Computed values

According to LDA, Al3Zr3C5 (P63/mmc) has a total magnetic moment per formula unit of 0.00 μB.
According to PBEsol+SOC, CoMnGe (P-62m) has a magnetic moment of 3.82 μB per formula unit.
At the r2SCAN+U level, CuAg2BrCl3 (R-3m) shows a total spin moment per formula unit of 1.00 μB.
At the r2SCAN level, Te3Se3 (R-3) shows a magnetic moment per formula unit of 0.00 μB.
According to vdW-DF-C09, SnNiF6 (R-3) (remark: doubtful: it relaxed to a cell whose proportions differ from the given one's by over 8%; other calculations of this phase find no net moment) has a magnetic moment per formula unit of 2.0 μB.
At the PBEsol level, CrTiZrC (P-6m2) (remark: another spin order may be lower) shows a total magnetic moment per formula unit of 2.19 μB.
At the HSE06 level, Fe2Ba3S6 (I4/mmm) (remark: not the ground state) shows a total spin moment per formula unit of 9.98 μB.
According to r2SCAN, GaNi2Co (P4/mmm) has a magnetic moment of 2.19 μB per formula unit.
According to HSE06, Gd2YAg2Al (I4mm) (remark: another spin order may be lower) has a total magnetic moment of 14.51 μB/formula unit.
At the r2SCAN level, GaCrMoC (P63mc) shows a total magnetic moment of 0.00 μB per formula unit.
According to rev-vdW-DF2, SnLiRbO2 (C2/m) has a magnetic moment of 0.00 μB/formula unit.
According to r2SCAN+rVV10, Y2TaS5 (C2/m) has a net magnetic moment per formula unit of 0.00 μB.
At the HSE06 level, As2O5 (Pnna) shows a magnetic moment per formula unit of 0.00 μB.
At the r2SCAN level, GaPtRhUSi (P4/nmm) shows a total spin moment of 0.00 μB per formula unit.
At the r2SCAN+rVV10 level, NaK2Sb (P63/mmc) shows a net moment per formula unit of 0.00 μB.
According to TM, RhCo3Ag3Cu (P-4m2) (remark: another spin order may be lower) has a total magnetic moment per formula unit of 6.32 μB.
At the r2SCAN level, Cu4Pd3Mn (I4/mmm) shows a total magnetic moment of 0.00 μB per formula unit.
At the r2SCAN level, Sc4Co3Pd (P4/mmm) shows a magnetic moment per formula unit of 1.34 μB.
According to PBE+U, double perovskite IrGd2MgO6 has a net magnetic moment of 13.01 μB per formula unit.
According to HSE06, CoTa6C3S6 (C2/m) (remark: other calculations of this phase find no net moment) has a magnetic moment per formula unit of 1.78 μB.
According to r2SCAN, RhCu8Ag4P3S16 (Cm) has a magnetic moment of 0.00 μB per formula unit.
At the r2SCAN level, Al6MnSi2 (P-62m) shows a magnetic moment of 0.00 μB/formula unit.